Calculated properties

With r2SCAN meta-GGA, we obtain for trigonal Nb10Si6C (P-31m) a ρλ along the worst axis of 17.0 ×10⁻¹⁶ Ω m².